{"formula": "Pd(111) on CaSnO3(001) (orthorhombic perovskite structure)", "xc": "r²SCAN+rVV10", "remark": "this method failed a lab check: a work of adhesion's change between two substrates", "interfacial work of separation [J m⁻²]": 1.56, "W_ad (capped at 2γ_metal) [J m⁻²]": 1.56, "contact angle θ [degrees]": 100}
{"formula": "Im-3m V(100) on Fm-3m Rh(100)", "xc": "r²SCAN+rVV10", "interfacial work of separation [J m⁻²]": 5.98, "minimum interfacial distance [Å]": 2.31, "junction contact potential [eV]": -1.36}